Calculations on Ba1 C1 I1 N1 O1 (Pnma) with HSE yield a calculated bandgap of 5.66 eV. Calculations on Ni1 Pd8 Ru1 V2 (C2/m) (uniaxial [010] strain of +2.4%) with HISS yield a calculated bandgap of 0.00 eV.